Sc4CS3 [#139] by r²SCAN+rVV10 -> cell volume 263.4 Å³, number of atoms in the cell 16, volume per atom 16.47 Å³